DFT results

formula  space group  functional  result
wurtzite CdO  -  r²SCAN  unit cell volume (4 atoms) 65.00 Å³; volume per atom 16.25 Å³
wurtzite GaAs  P63mc  r²SCAN  unit cell volume 91.57 Å³; number of atoms in the cell 4
WNb2C3  P-3m1  PBE  unit cell volume 65.92 Å³; number of atoms in the cell 6
CdZnSSe  P3m1  Stillinger-Weber (force field)  unit cell volume 285.7 Å³; number of atoms in the cell 12; volume per atom 23.81 Å³
Cd4HgS4Se  R3m  PBEsol  unit cell volume (hexagonal axes) 764.5 Å³; number of atoms in the cell 30
Cs2HfBrI5  I4mm  PET-MAD-S 1.6 (machine-learned potential)  unit cell volume (Z = 2) 783.5 Å³; volume per atom 43.53 Å³
NaAgIn4Bi  P4/mmm  r2SCAN+rVV10  unit cell volume (Z = 1) 179.4 Å³
Mn2FeO6  P1  r2SCAN+U  unit cell volume 178.6 Å³; number of atoms in the cell 18; volume per atom 9.920 Å³